Simulation summary

[r2SCAN+rVV10] FeCo (110)/TaS2 (0001) interface, fit 2: interface separation energy = 2.21 J/m2, shortest nearest-neighbor distance across the interface = 2.21 angstrom, work function difference (film minus the substrate) = -1.10 eV
[DFT (LDA)] H4Hg2N2BrCl (Pmm2) (remark: doubtful: it includes the strain energy of another functional's geometry): enthalpy of formation = -0.52 eV/atom
[r2SCAN with spin–orbit coupling] Co3FeS8 (R-3): spin magnetisation = 0.21 T
[DFT (r2SCAN)] Ru2CaCP (Cmcm, no. 63), Mössbauer signal from 99Ru nuclei: Ru isomer shift relative to Ru metal = -0.25 mm/s, eQV_zz(Ru) = -0.58 mm/s, zz component of the Ru electric-field-gradient tensor in its principal axis system = -7.47 ×10²¹ V/m², Ru-site field-gradient asymmetry parameter = 0.89
[PBEsol+SOC] GdNbO4 (I41/amd): highest spin moment of any atom = 6.746 μ_B, largest single-atom μ_orb (magnitude) = 0.015 μ_B
[DFT (r2SCAN)] Ru3Er2Si5 (Ibam, no. 72): 5d orbital population per Er atom (occupied states) = 2.2, mean energy of the filled erbium 5d states measured from the Fermi level = -3.07 eV, 4d orbital population per Ru atom (occupied states) = 7.5, mean energy of the filled ruthenium 4d states measured from the Fermi level = -2.89 eV, 3p orbital population per Si atom (occupied states) = 2.7, mean energy of the filled silicon 3p states measured from the Fermi level = -4.03 eV
[DFT (r2SCAN)] W2Al (P-3m1): nearest-neighbour W–W distance = 2.66 angstrom, nearest-neighbour Al–Al distance = 2.72 angstrom
[DFT (r2SCAN)] Nb2P4O15 (P2_1, no. 4): elastic constant C44 = 51.0 GPa, elastic constant C55 = 37.2 GPa, elastic constant C66 = 52.9 GPa, elastic constant C15 = -9.6 GPa, elastic constant C25 = -4.2 GPa, elastic constant C35 = -2.4 GPa
[HSE12] Si3Ge2Sn (P3m1, no. 156): calculated VBM–CBM gap = 0.58 eV
[r2SCAN+rVV10] Bi2Sn4Sb (R-3m, no. 166): CIELAB lightness L* = 96, a* coordinate in CIELAB color space = 0.00, CIELAB b* = 0.00, C* (CIELAB color) = 0.00
[DFT (r2SCAN)] Sn3La5Se (P6_3/mcm, no. 193): magnetization M = 0.11 μ_B/atom
[DFT (r2SCAN)] GaIn2Sc3 (P4/mmm, no. 123): average net Bader charge per Sc atom = 1.29 e, average net Bader charge per In atom = -1.20 e, average net Bader charge per Ga atom = -1.47 e
[DFT (r2SCAN)] RhCeGe (Pnma, no. 62): DOS at the Fermi level = 0.45 per eV per atom
[r2SCAN+SOC] PtSrGe3 (I4mm, no. 107), [001] axis strained by +3.6%, remaining dimensions unchanged: electronic DOS in a window of about ±0.2 eV centered on the Fermi energy = 0.304 states/eV per atom, strain energy per atom = 10.91 meV/atom, uniaxial stress (+ tensile, − compressive) = 4.610 GPa
[DFT (r2SCAN)] In2Au9Sr (R-3m, no. 166): N(EF) with SOC = 0.32 per eV per atom
[r2SCAN+U] olivine CoMgSiO4: per-axis rms displacement of Mg atoms from equilibrium at 298 K = 0.074 angstrom, per-axis rms displacement of Co atoms from equilibrium at 298 K = 0.069 angstrom, per-axis rms displacement of Si atoms from equilibrium at 298 K = 0.061 angstrom, per-axis rms displacement of O atoms from equilibrium at 298 K = 0.074 angstrom
[RPA+ on r2SCAN's orbitals] titanium(IV) oxide (TiO2), germanium diffusing interstitially, anatase, +4 charge state (remark: this method missed its lab check): energy barrier for migration in three dimensions = 1.35 eV
[DFT (LDA)] AgAuCa (Imma, no. 74), at the lattice parameters of CaRhAg: electronic DOS in a window of about ±0.2 eV centered on the Fermi energy = 0.571 states/eV per atom
[DFT (r2SCAN)] GaZn2AsO6 (C2/c, no. 15): absolute value of the nuclear quadrupole coupling constant of gallium = 24.9 MHz, max. NQR freq. (Ga) = 12.5 MHz, zz component of the As electric-field-gradient tensor in its principal axis system = 3.27 ×10²¹ V/m², As-site field-gradient asymmetry parameter = 0.99, absolute value of the nuclear quadrupole coupling constant of arsenic = 24.6 MHz, max. NQR freq. (As) = 14.2 MHz
[DFT (r2SCAN)] PrLiO2 (P2_1/c, no. 14): per-axis rms displacement of Li atoms from equilibrium at 0 K = 0.085 angstrom, per-axis rms displacement of Pr atoms from equilibrium at 0 K = 0.031 angstrom, per-axis rms displacement of O atoms from equilibrium at 0 K = 0.057 angstrom
[vdW-DF-cx] Sb7Te (R3m, no. 160): crystallographic density Dx = 6.59 g/cm3, N(EF) = 0.48 per eV per atom
[DFT (r2SCAN)] NiLi2P2S6 (P312, no. 149): Néel temperature = 20 K, mean-field ordering temperature = 24 K, Curie–Weiss temperature = 6.4 K, width of the magnon spectrum = 8.3 meV, spin-wave velocity along the fastest direction = 2.4 km s⁻¹
[DFT (r2SCAN)] Ir5Sc2B2P (P4/mbm, no. 127): free-carrier plasma frequency = 3.98 eV, root-mean-square Fermi velocity = 6.24 ×10⁵ m/s, product of electrical resistivity ρ and carrier mean free path λ = 20.2 ×10⁻¹⁶ Ω m², minimum unscreened plasma frequency = 2.48 eV, Drude plasma energy (maximum over directions) = 5.93 eV, resistivity–mean free path product along the best axis = 8.83 ×10⁻¹⁶ Ω m²
[r2SCAN and r2SCAN+rVV10] In2Ag2SiSe6 (Cc, no. 9): ε(0) = 11.1
[r2SCAN with spin–orbit coupling] C12H14MgN4O10 (P-1, no. 2): band gap Eg including spin-orbit coupling (r2SCAN) = 3.76 eV
[hybrid DFT (HSE06)] strontium titanium oxide (SrTiO3) (I4/mcm, no. 140), chromium diffusing interstitially, tetragonal, +2 charge state, unpaired electrons: 4 (remark: The search reached its limit of time before it had tried every likely hop, so a lower path is likelier than usual; The lowest form's or the saddle's largest moves, in the smaller cell and then in HSE06, add up to over 0.8 Å, so HSE06's value is less sure): 3D migration energy barrier Em = 2.00 eV
[hybrid DFT (HSE06)] C10H10N2O (P-1): calculated minimum direct band gap = 3.71 eV, calculated Eg (with SOC) = 3.69 eV
[DFT (r2SCAN)] Au3Pd (I4/mmm, no. 139): ρ(300 K) = 2.5 μΩ·cm
[G0W0 from r2SCAN] CrCaTeO6 (P-31c, no. 163), start: r²SCAN: fundamental gap from single-shot GW on top of r²SCAN = 2.21 eV, smallest direct QP gap between same-spin bands from single-shot GW on r2SCAN = 2.28 eV, spin splitting of the conduction band edge (r2SCAN+G0W0) = 0.00 eV, spin splitting ΔE_VBM (G₀W₀/r²SCAN) = 0.00 eV
[r2SCAN+rVV10] C20H14F4O4 (P-1, no. 2): electron density-of-states effective mass = 7.1 m0, effective density of states in the conduction band at 300 K = 4.8e+20 cm⁻³, splitting between the lowest and second-lowest conduction bands = 2.11 eV, hole effective mass = 4.2 m0, valence band DOS mass = 6.3 m0, effective density of states in the valence band at 300 K = 4e+20 cm⁻³
[DFT (r2SCAN)] Ga2MgSiAs4 (Fmm2, no. 42): V/N = 23.1 Å³ per atom
[DFT (r2SCAN)] Zn11CuMg17 (Cm, no. 8): shortest Cu–Zn distance = 2.51 angstrom, nearest-neighbour Zn–Zn distance = 2.58 angstrom, shortest Mg–Cu distance = 2.78 angstrom, shortest Mg–Zn distance = 2.79 angstrom, nearest-neighbour Mg–Mg distance = 2.93 angstrom